Calculated properties

| crystal | space group | theory | result |
|---|---|---|---|
| orthorhombic Zr3NiIr2Zn2In | Amm2, #38 | r2SCAN | E_above_hull 41 meV atom⁻¹; energy of cohesion 5.26 eV per atom; total DOS at the Fermi energy 0.60 per eV per atom; unrenormalised electronic heat capacity coefficient 12.69 mJ/(mol K²); ρ_calc 10.33 g/cc; SOC-corrected formation energy -0.665 eV per atom |
| monoclinic V8Mn2Fe | C2/m, #12 | r2SCAN | E_above_hull 21 meV atom⁻¹; energy of cohesion 4.50 eV per atom; total DOS at the Fermi energy 0.53 per eV per atom; unrenormalised electronic heat capacity coefficient 13.9 mJ/(mol K²); ρ_calc 6.94 g/cc |
| monoclinic Y6AuSe2S3 | C2/m, #12 | r2SCAN | E_above_hull 8 meV atom⁻¹; energy of cohesion 5.47 eV per atom; total DOS at the Fermi energy 0.37 per eV per atom; unrenormalised electronic heat capacity coefficient 10.4 mJ/(mol K²); ρ_calc 5.95 g/cc; SOC-corrected formation energy -1.982 eV per atom |
| hexagonal Ti5Al | P-62m, #189 | r2SCAN | E_above_hull 38 meV atom⁻¹; energy of cohesion 4.66 eV per atom; total DOS at the Fermi energy 0.74 per eV per atom; unrenormalised electronic heat capacity coefficient 10.50 mJ/(mol K²); ρ_calc 4.36 g/cc |
| orthorhombic Sc2ZrAg | Imm2, #44 | r2SCAN | E_above_hull 101 meV atom⁻¹; energy of cohesion 4.20 eV per atom; total DOS at the Fermi energy 0.71 per eV per atom; unrenormalised electronic heat capacity coefficient 6.72 mJ/(mol K²); ρ_calc 5.49 g/cc |
| rhombohedral Y7RuI12 | R-3, #148 | r2SCAN+rVV10 | E_above_hull 0.0 meV atom⁻¹; energy of cohesion 4.14 eV per atom; total DOS at the Fermi energy 0.25 per eV per atom; unrenormalised electronic heat capacity coefficient 12.0 mJ/(mol K²); ρ_calc 5.05 g/cc; SOC-corrected formation energy -1.397 eV per atom |
| BaYbMnSe3 | Cmcm | r2SCAN+rVV10 | E_above_hull 10 meV atom⁻¹; energy of cohesion 4.55 eV per atom; total DOS at the Fermi energy 0.17 per eV per atom; unrenormalised electronic heat capacity coefficient 2.40 mJ/(mol K²); ρ_calc 6.23 g/cc; SOC-corrected formation energy -1.874 eV per atom |
| orthorhombic Pr2Ni3Ge5 | Ibam, #72 | r2SCAN | E_above_hull 12 meV atom⁻¹; total DOS at the Fermi energy 0.30 per eV per atom; unrenormalised electronic heat capacity coefficient 7.1 mJ/(mol K²); ρ_calc 7.89 g/cc |
| tetragonal Zr2OsSi2 | P4/mbm, #127 | r2SCAN | E_above_hull 12 meV atom⁻¹; energy of cohesion 6.69 eV per atom; total DOS at the Fermi energy 0.30 per eV per atom; unrenormalised electronic heat capacity coefficient 3.55 mJ/(mol K²); ρ_calc 8.55 g/cc; SOC-corrected formation energy -0.923 eV per atom |
| Sr2PdAu3Sn4 | P-4m2 | r2SCAN | E_above_hull 15 meV atom⁻¹; energy of cohesion 3.72 eV per atom; total DOS at the Fermi energy 0.43 per eV per atom; unrenormalised electronic heat capacity coefficient 10.3 mJ/(mol K²); ρ_calc 9.06 g/cc; SOC-corrected formation energy -0.632 eV per atom |
| orthorhombic Ca2Pd3Ge2 | Pmma, #51 | r2SCAN | E_above_hull 73 meV atom⁻¹; energy of cohesion 4.20 eV per atom; total DOS at the Fermi energy 0.41 per eV per atom; unrenormalised electronic heat capacity coefficient 6.86 mJ/(mol K²); ρ_calc 6.32 g/cc |
| Hf4NiAuP2 | Pm | r2SCAN | E_above_hull 87 meV atom⁻¹; energy of cohesion 5.98 eV per atom; total DOS at the Fermi energy 0.55 per eV per atom; unrenormalised electronic heat capacity coefficient 10.32 mJ/(mol K²); ρ_calc 12.44 g/cc; SOC-corrected formation energy -0.956 eV per atom |
| GdRu2CP | Cmcm | r2SCAN | E_above_hull 0.0 meV atom⁻¹; energy of cohesion 6.28 eV per atom; total DOS at the Fermi energy 0.32 per eV per atom; unrenormalised electronic heat capacity coefficient 3.80 mJ/(mol K²); ρ_calc 9.08 g/cc |
| orthorhombic Ba3Ge2Sb2 | Immm, #71 | r2SCAN+rVV10 | E_above_hull 137 meV atom⁻¹; energy of cohesion 3.76 eV per atom; total DOS at the Fermi energy 0.44 per eV per atom; unrenormalised electronic heat capacity coefficient 7.28 mJ/(mol K²); ρ_calc 5.43 g/cc; SOC-corrected formation energy -0.850 eV per atom |
| monoclinic MnGeSe4 | P2/m, #10 | r2SCAN+rVV10 | E_above_hull 67 meV atom⁻¹; energy of cohesion 3.48 eV per atom; total DOS at the Fermi energy 0.24 per eV per atom; unrenormalised electronic heat capacity coefficient 3.36 mJ/(mol K²); ρ_calc 5.55 g/cc |
| orthorhombic V2Ir3Pt | Cmmm, #65 | r2SCAN | E_above_hull 75 meV atom⁻¹; energy of cohesion 6.59 eV per atom; total DOS at the Fermi energy 0.63 per eV per atom; unrenormalised electronic heat capacity coefficient 8.88 mJ/(mol K²); ρ_calc 17.29 g/cc; SOC-corrected formation energy -0.519 eV per atom |